Q: What does DFT (r2SCAN) give for Ta on β-Ga2O3 (100)?
A: The interfacial energy γ is -1.61 J/m².

Q: What does DFT (r2SCAN) give for orthorhombic La6Mg5Sb (No. 65)?
A: The closest La–Mg contact distance is 3.34 Å and the closest La–Sb contact distance is 3.40 Å.

Q: What does r²SCAN+D3(BJ) give for tetragonal O4Rb2Te (No. 139)?
A: The frequency of the lowest Γ-point optical mode (negative values denote imaginary frequencies) is 100.5 1/cm, the ε_∞ (isotropic average) is 3.424, the orientationally averaged refractive index in the long-wavelength limit is 1.851 and the extraordinary minus ordinary refractive index is -0.136.

Task: estimate the DFT (r2SCAN) result for Ta5GaB2 (I4/mcm).
Answer: ħω_p (intraband, unscreened) 3.12 eV, smallest principal Drude plasma energy ħω_p 3.02 eV, lowest plasmon energy 21.75 eV, solar absorptance of an opaque sample 47 %, light transmittance τ_v of a 10 nm layer 24 % and spectral extent of optical hyperbolicity 0.00 eV

Q: What does r²SCAN+U give for monoclinic FeMoO4 (No. 13)?
A: The net magnetization is 0.0 μ_B/atom.

Q: What does DFT (r2SCAN) give for CaMg3Zn8 (P3m1)?
A: The spectral reflectance R(λ) at 450 nm is 75 %, the spectral reflectance R(λ) at 550 nm is 75 %, the spectral reflectance R(λ) at 633 nm is 75 % and the spectral reflectance R(λ) at 650 nm is 75 %.

Q: What does DFT (r2SCAN) give for LaIr2Sn2 (I4/mmm)?
A: The tin 5s occupation number per atom is 1.3, the Sn 5s-band center vs. E_F (occupied states) is -8.15 eV, the tin 5p occupation number per atom is 2.6 and the Sn 5p-band center vs. E_F (occupied states) is -3.68 eV.

Task: estimate the DFT (r2SCAN) result for tetragonal LaPt2SiSn (No. 129).
Answer: imaginary dielectric function ε_2 (interband only) at 3 eV 8.4 and imaginary dielectric function ε_2 (interband only) at 5 eV 8.9